## tetragonal Zr2Pd2AlSb (zirconium palladium aluminum antimonide) (I-42d, no. 122)
DFT-r2SCAN results
wavenumber of the lowest-lying optical phonon at the Brillouin zone centre (negative if imaginary): 107.8 1/cm

## orthorhombic Ca-Mg-Ru compound Ca2MgRu2 (Immm, no. 71)
DFT-r2SCAN results
wavenumber of the lowest-lying optical phonon at the Brillouin zone centre (negative if imaginary): 88.87 1/cm